formula	symmetry	method	Im ε_inter at ħω = 0.5 eV	Im ε_inter at ħω = 0.75 eV	Im ε_inter at ħω = 1 eV	Im ε_inter at ħω = 1.25 eV	Im ε_inter at ħω = 1.5 eV	Im ε_inter at ħω = 2 eV
tetragonal La5Ni2Te	I4/mcm	r2SCAN	90	52	38	32	21	15